Calculated properties

DFT (PBEsol) gives Al5 Li13 in P-3m1, trigonal a unit-cell volume (18 atoms) of 295.3 Å³.
SevenNet-l3i5 (machine-learned potential) gives Ge1 Sb2 Se2 Te2 in R-3m, rhombohedral a unit-cell volume (hexagonal axes, 21 atoms) of 585.7 Å³.
r2SCAN+rVV10 gives La1 Li1 Sb2 in P4/nmm, tetragonal a unit-cell volume of 212.0 Å³, a number of formula units Z of 2 and a volume per atom of 26.50 Å³.
DFT (PBE) gives Nb2 O8 Ti1 V1 in C2/m, monoclinic a unit-cell volume (Z = 2) of 270.6 Å³.
DFT (PBE) gives Al3 Ga1 In4 O12 in R3, rhombohedral a unit-cell volume (hexagonal axes) of 646.7 Å³ and a number of atoms in the cell of 60.
DFT (LDA) predicts that Ca1 Pb1 in P4/mmm, tetragonal has a unit-cell volume of 54.54 Å³ and a number of formula units Z of 1.
DFT (r2SCAN) gives Cl1 F2 Li1 in R-3m, rhombohedral a unit-cell volume (hexagonal axes) of 161.5 Å³ and a number of atoms in the cell of 12.
hybrid DFT (HSE06) gives Mo1 Ni1 Ti2 in P4/mmm, tetragonal a unit-cell volume of 58.24 Å³, a number of formula units Z of 1 and a volume per atom of 14.56 Å³.
PET-OMat-S (machine-learned potential) predicts that Mo1 Ni1 Pt1 in Imm2, orthorhombic has a unit-cell volume (Z = 2) of 83.48 Å³.
hybrid DFT (HSE06) gives PdPt2Al3 in P4/mmm a unit-cell volume (6 atoms) of 86.00 Å³.
DFT (r2SCAN) predicts that Hg1 S6 Zn5 in P3m1, trigonal has a unit-cell volume (Z = 1) of 246.5 Å³ and a volume per atom of 20.54 Å³.
DFT (r2SCAN) gives CuNi5Ag6Al4 in Fmm2 a unit-cell volume of 887.5 Å³ and a number of atoms in the cell of 64.
DFT (PBEsol) gives KBaSrO6At in F-43m a unit-cell volume of 659.3 Å³ and a number of formula units Z of 4.
DFT (r2SCAN) gives Ag2 O6 Te1 Ti1 in R3, rhombohedral a unit-cell volume (hexagonal axes) of 394.8 Å³ and a number of atoms in the cell of 30.
hybrid DFT (HSE06) predicts that Cu1 Na1 Se1 in P4/nmm, tetragonal has a unit-cell volume (Z = 2) of 114.4 Å³.
DFT (LDA) gives Ag1 Al1 Ti1 Zn1 in Pmmm, orthorhombic a unit-cell volume of 59.58 Å³ and a number of atoms in the cell of 4.
DFT (PBE) gives C2 Hf2 N1 Ti1 in P3m1, trigonal a unit-cell volume (6 atoms) of 69.41 Å³ and a volume per atom of 11.57 Å³.
MACE-MPA-0+D3(BJ) (machine-learned potential) gives Ca1 O9 Pb2 Sn3 in P4mm, tetragonal a unit-cell volume (Z = 1) of 206.1 Å³.
DFT (PBE) gives GeSiO4 in Cmmm a unit-cell volume of 107.1 Å³ and a number of formula units Z of 2.
MACE-MPA-0 (machine-learned potential) predicts that GaAl2B2N5 in Imm2 has a unit-cell volume (20 atoms) of 174.6 Å³.
PBE+D3(BJ) predicts that Sb4 Se3 Te3 in P2/m, monoclinic has a unit-cell volume of 288.7 Å³ and a number of formula units Z of 1.
r2SCAN+rVV10 predicts that Na3C26(BH4)2 in P3, trigonal has a unit-cell volume (78 atoms) of 739.4 Å³.
DFT (r2SCAN) gives Zn4 Zr5 in I4/mmm, tetragonal a unit-cell volume (Z = 2) of 342.7 Å³.
r2SCAN+rVV10 predicts that Ag1 Al1 Br4 in I-4, tetragonal has a unit-cell volume of 370.8 Å³ and a number of atoms in the cell of 12.
rev-vdW-DF2 predicts that 1T-HfTe2 in P-3m1 has a unit-cell volume of 89.70 Å³, a number of atoms in the cell of 3 and a volume per atom of 29.90 Å³.
HSEsol predicts that Ge3SeS5 in Cc has a unit-cell volume of 949.3 Å³ and a number of formula units Z of 4.
PET-OMat-S (machine-learned potential) gives PdIr2Si2 in P-3m1 a unit-cell volume (Z = 1) of 73.74 Å³.
DFT (PBEsol) gives KScO2 in R-3m a unit-cell volume (hexagonal axes) of 162.0 Å³ and a number of formula units Z of 3.
DFT (r2SCAN) gives Mg4 Se1 Te4 Zn1 in Cm, monoclinic a unit-cell volume of 622.7 Å³ and a number of formula units Z of 2.
hybrid DFT (HSE06) gives Mg1 Nb2 O6 in Pnma, orthorhombic a unit-cell volume (Z = 4) of 413.3 Å³ and a volume per atom of 11.48 Å³.
DFT (PBEsol) predicts that Na1 Sb1 in P2_1/c, monoclinic has a unit-cell volume (16 atoms) of 466.1 Å³ and a volume per atom of 29.13 Å³.
DFT (r2SCAN) predicts that SmAuIn in P-62m has a unit-cell volume (9 atoms) of 212.7 Å³.